Compound & Space group & System & Theory & Remark & Result & expt. \\
\hline
SnAuYCa & F-43m & - & r2SCAN & - & nearest neighbours (Ca–Au) 3.21 Å; nearest neighbours (Ca–Sn) 3.21 Å; nearest neighbours (Y–Au) 3.21 Å & - \\
Au2AgMg8 & Immm & - & r2SCAN & - & absorption of a small sphere in water (400 to 700 nm) 12 μm²/μm³; absorption of a small sphere in water (700 to 1350 nm) 4.0 μm²/μm³ & - \\
K2PbP4O12 & I-4 & - & r2SCAN & signs depend on the cell's orientation & ions' part of the Pockels coefficient (r13) 3.31 pm/V; ions' part of the Pockels coefficient (r63) 2.68 pm/V; ions' part of the Pockels coefficient (r41) 1.45 pm/V; ions' part of the Pockels coefficient (r51) 1.32 pm/V & - \\
RbSeF5 & Pnma & - & r2SCAN & - & energy above hull 0.0 meV/atom; cohesive energy 3.35 eV/atom; density 3.65 g/cm³ & - \\
Mg2SrRb3Cl9 & P-3m1 & - & r²SCAN+rVV10 & - & formation energy -2.40 eV per atom & - \\
NbSe2 & R-3m & - & HSE06+D3(BJ) & - & density of states within about 0.2 eV of the Fermi level 0.435 states/eV per atom; mean Fermi velocity 6.362 10⁵ m/s & - \\
ordered Mg0.5Hg0.5Se & R3m & - & GW (G0W0@r²SCAN) & - & calculated band gap 1.31 eV & - \\
CuIr2Hf & P4/mmm & - & optPBE-vdW & - & elastic Debye temperature 323.8 K & - \\
K6Na2MnW6O24·12H2O & R-3m & - & HSE06 & - & calculated band gap 4.02 eV & - \\
Ga3Rh4Mn & R-3m & - & r2SCAN & - & colour CIELAB (L*) 75; colour CIELAB (a*) -1; colour CIELAB (b*) 1; colour CIELAB (C*) 1 & - \\
Al2Mg3Se6 & R3 & - & HSE06 & - & calculated band gap 3.16 eV & - \\
Sr2AgAu7 & P-4m2 & - & r2SCAN & - & unscreened plasma energy of free electrons 4.43 eV; least unscreened plasma energy over polarisations 4.26 eV; lowest plasmon 7.18 eV; plasmonic quality −ε1/ε2 at 633 nm 0.50; sunlight absorbed by an opaque piece 38 %; daylight through a 10 nm film 44 % & - \\
Zn2CoTeO6 & C2/c & - & r²SCAN+U & - & elastic constant (C11) 216 GPa; elastic constant (C12) 103 GPa; elastic constant (C13) 107 GPa; elastic constant (C22) 259 GPa; elastic constant (C23) 116 GPa; elastic constant (C33) 270 GPa & - \\
BiCsGeTe3 & P21/m & - & r²SCAN+rVV10 shifted to the HSE06 gap & - & refractive index at 589 nm (along b) 3.86; refractive index at 589 nm (at 32° from a) 3.41; refractive index at 589 nm (at 56° from c) 4.21 & - \\
BeNaKH4 & P63 & - & r2SCAN & - & electron density of states mass 3.1 m_e; effective density of conduction states at 300 K 1.3e+20 per cm³; distance to the next conduction band 0.35 eV; hole mass 3.0 m_e; hole density of states mass 4.3 m_e; effective density of valence states at 300 K 2.2e+20 per cm³ & - \\
CaSnSeS & Pmm2 & - & r²SCAN+SOC & The undoped crystal's own electrons and holes change the coefficient by 10 μV/K or more up to 10¹⁸ per cm³ at 300 K, up to 10¹⁹ at 600 K and up to 10¹⁹ at 900 K, and the second set's often at heavier doping and lower temperature too. Those values hang on the gap, and on giving electrons and holes the same relaxation time. r2SCAN usually makes a gap too narrow. HSE06 gives these bands a gap of 0.13 eV & undoped conductivity over relaxation time (300 K) 0.41 ×10¹⁸ per Ω m s; undoped conductivity over relaxation time (600 K) 1.3 ×10¹⁸ per Ω m s; undoped conductivity over relaxation time (900 K) 2.7 ×10¹⁸ per Ω m s & - \\
Ni6MoSb & Pmm2 & - & r2SCAN & - & quadrupole coupling size (Sb) 17.8 MHz; highest NQR line (Sb) 5.27 MHz & - \\
AuSm3O6 & P-1 & - & HSE06 & - & electronic permittivity 4.41; refractive index 2.10; birefringence 0.276; reflectance below the gap 0.126; electronic polarisability 18.3 Å³ per formula unit & - \\
La3TiAl8 & R3m & - & r2SCAN & - & formation energy -0.42 eV per atom & - \\
N4H16HgBr6 & P4/mnc & - & r²SCAN+rVV10 & - & electron density of states mass 0.53 m_e; effective density of conduction states at 300 K 9.6e+18 per cm³; distance to the next conduction band 0.45 eV; hole mass 3.2 m_e; hole density of states mass 8.1 m_e; effective density of valence states at 300 K 5.8e+20 per cm³ & - \\
SnIn3ZnP5 & C222 & temperature: 300 & HSE06 & - & lattice thermal conductivity in its best direction at 300 K by the Boltzmann equation in HSE06 37.62 W/(m K); mean lattice thermal conductivity with one isotope of each element at 300 K by the Boltzmann equation in HSE06 36.85 W/(m K); share of the heat-carrying phonons' scattering that is by four-phonon collisions in HSE06 at 300 K 21 %; free path beyond which half of the heat is carried at 300 K by the Boltzmann equation in HSE06 458.8 nm; lattice thermal conductivity along a at 300 K by the Boltzmann equation in HSE06 30.93 W/(m K); lattice thermal conductivity along b at 300 K by the Boltzmann equation in HSE06 36.79 W/(m K) & - \\
NaHSeO4(10-2) surface & P21/c & a half-occupied layer of O termination above H, from the bulk band edges & HSE06 & - & surface electron affinity 3.48 eV & - \\
TiFe & Pm-3m & - & r2SCAN & - & colour CIELAB (L*) 81; colour CIELAB (a*) 1; colour CIELAB (b*) -1; colour CIELAB (C*) 1 & - \\
marcasite FeTe2 & Pnnm & - & r2SCAN & - & formation energy -0.07 eV per atom & formation enthalpy -17.3 kcal/mol (ε, 298 K) \\
Pd3Zn2Al & P-3m1 & - & r2SCAN & - & nearest neighbours (Pd–Al) 2.62 Å; nearest neighbours (Pd–Zn) 2.62 Å & - \\
Si(100) surface & P21/m & 14.2 Å film, hydrogen-capped & r2SCAN & doubtful: the cell isn't fully relaxed & surface energy relative to the bulk and H2 molecules 0.108 J/m² & - \\
IrRh6Sc & Fm-3m & - & r2SCAN & - & field gradient Vzz (Sc) 0.00 ×10²¹ V/m²; field gradient Vzz (Rh) -1.84 ×10²¹ V/m²; field gradient's asymmetry (Rh) 0.74; field gradient Vzz (Ir) 0.00 ×10²¹ V/m² & - \\
Ga7Se10 & R32 & H interstitial & HSE06 & - & transition level above valence band (+1/-1) 1.97 eV; transition level below conduction band (+1/-1) 0.58 eV & - \\
Sc2InAlN4 & R3m & - & PET-OMat-S (machine-learned potential) & - & lowest optical phonon at the zone centre (negative if imaginary) 105.5 cm⁻¹; mean lattice thermal conductivity at 300 K 5.978 W/(m K); lattice thermal conductivity across the c axis at 300 K 6.876 W/(m K); lattice thermal conductivity along the c axis at 300 K 4.183 W/(m K); mean lattice thermal conductivity at 300 K with a single isotope of each element 5.980 W/(m K) & - \\
ordered Hf0.5Ti0.5O2 & I41/a & - & r2SCAN & - & field gradient Vzz (Hf) 1.54 ×10²¹ V/m²; field gradient's asymmetry (Hf) 0.00; quadrupole coupling size (Hf) 125 MHz; highest NQR line (Hf) 26.9 MHz; field gradient Vzz (Ti) 6.67 ×10²¹ V/m²; field gradient's asymmetry (Ti) 0.00 & - \\
Mg2(PO4)(OH)·3H2O & P21/c & - & r2SCAN & - & energy above hull 0.0 meV/atom; cohesive energy 4.38 eV/atom; density 2.33 g/cm³ & - \\
Sr3Pd2Sb4 & C2/m & - & r²SCAN+rVV10 & - & nearest neighbours (Pd–Sb) 2.71 Å; nearest neighbours (Sr–Pd) 3.12 Å; nearest neighbours (Sr–Sb) 3.38 Å & - \\